DFT results

Crystal; Space group; Method; Remark; Result
trigonal BaMn2N2; P3; DFT-r2SCAN; -; "volume of the conventional unit cell (15 atoms) 259.5 Å³; volume per atom 17.30 Å³"
monoclinic AgTa8; C2/m; DFT-PBEsol; -; volume of the conventional unit cell (18 atoms) 316.4 Å³
orthorhombic NiSi4Ti; Amm2; SevenNet-l3i5 (machine-learned potential); -; "volume of the conventional unit cell 160.5 Å³; number of formula units Z 2"
cubic platinum diantimonide; Fm-3m; optB88-vdW; -; "volume of the conventional unit cell 295.1 Å³; number of formula units Z 4; volume per atom 24.59 Å³"
HfNbTi2Si4; Pmmm; MACE-MPA-0 (machine-learned potential); -; "volume of the conventional unit cell 125.6 Å³; number of formula units Z 1"
cubic RuS3Sr; Pm-3m; MS2; -; "volume of the conventional unit cell 105.8 Å³; number of atoms in the cell 5"
Cu2InAlSe4; I-42m; DFT-r2SCAN; -; volume of the conventional unit cell (16 atoms) 368.0 Å³
monoclinic I2NbSe2; C2/m; r2SCAN+D3(BJ)-ATM+SOC; -; "volume of the conventional unit cell 613.1 Å³; number of formula units Z 4"
Heusler Ag2InLi; -; PET-OMat-S (machine-learned potential); -; "volume of the conventional unit cell 294.3 Å³; number of formula units Z 4; volume per atom 18.40 Å³"
tetragonal NbO6SrW; P4_2/mmc; DFT-r2SCAN; -; "volume of the conventional unit cell 241.9 Å³; number of atoms in the cell 18"
orthorhombic BiCa2Pd2; Immm; r2SCAN+rVV10; -; volume of the conventional unit cell (10 atoms) 231.2 Å³
trigonal LiP3; P3_112; r2SCAN+rVV10; -; "volume of the conventional unit cell 236.5 Å³; number of atoms in the cell 12"
tetragonal In2PSb; P-4m2; DFT (LDA); -; "volume of the conventional unit cell 115.5 Å³; number of formula units Z 1"
Pt3In; P63/mmc; PET-MAD-S 1.6 (machine-learned potential); -; volume of the conventional unit cell (8 atoms) 130.5 Å³
cubic La3O12Sc5; Ia-3d; DFT-r2SCAN; -; "volume of the conventional unit cell 2278 Å³; number of formula units Z 8"
orthorhombic AsCuSe; Pbcn; DFT-r2SCAN; -; volume of the conventional unit cell (Z = 24) 1541 Å³
monoclinic CdHgMgTe4Zn; Cm; DFT-PBEsol; -; volume of the conventional unit cell (16 atoms) 518.7 Å³
cubic thallium; Im-3m; PET-OMAD-S (machine-learned potential); -; "volume of the conventional unit cell (2 atoms) 56.98 Å³; volume per atom 28.49 Å³"
rhombohedral FeO3Sc; R-3c; vdW-DF-cx; doubtful; volume of the conventional unit cell (hexagonal axes, Z = 6) 282.7 Å³
tetragonal CdCuO2; I-42d; DFT-r2SCAN; -; "volume of the conventional unit cell 217.4 Å³; number of atoms in the cell 16; volume per atom 13.59 Å³"
trigonal BInNP; P3m1; PET-OMAD-S+D3(BJ) (machine-learned potential); -; "volume of the conventional unit cell 59.10 Å³; number of formula units Z 1; volume per atom 14.78 Å³"
rhombohedral Cl3GeNa; R3c; PET-MAD-S 1.6 (machine-learned potential); -; "volume of the conventional unit cell (hexagonal axes, 30 atoms) 904.8 Å³; volume per atom 30.16 Å³"
monoclinic Hf5N5O2; C2/m; SevenNet-l3i5 (machine-learned potential); -; "volume of the conventional unit cell 281.1 Å³; number of atoms in the cell 24; volume per atom 11.71 Å³"
orthorhombic HfO5Y2; Cmcm; DFT-PBEsol; -; "volume of the conventional unit cell 486.7 Å³; number of formula units Z 4"
rhombohedral InSbSeTe2; R3m; PBE+D3(BJ); -; volume of the conventional unit cell (hexagonal axes, Z = 3) 435.8 Å³
trigonal S6Ti2W; P-31m; DFT-PBEsol; -; volume of the conventional unit cell (Z = 1) 162.0 Å³
tetragonal AlBiCo2Ta2; I-42d; vdW-DF2; -; volume of the conventional unit cell (Z = 4) 445.5 Å³
orthorhombic Co2PdS4; Imma; DFT-r2SCAN; -; volume of the conventional unit cell (28 atoms) 447.4 Å³
monoclinic BaNi2O6Ti; C2/m; r2SCAN+U; -; volume of the conventional unit cell (160 atoms) 1861 Å³
α-titanium aluminum carbide 312; -; r2SCAN+rVV10; -; volume of the conventional unit cell (12 atoms) 151.2 Å³
hexagonal CScSeZr; P6_3mc; DFT-r2SCAN; -; "volume of the conventional unit cell 131.2 Å³; number of formula units Z 2"
monoclinic As3Ge2Si; C2/m; r2SCAN+rVV10; -; "volume of the conventional unit cell (24 atoms) 561.8 Å³; volume per atom 23.41 Å³"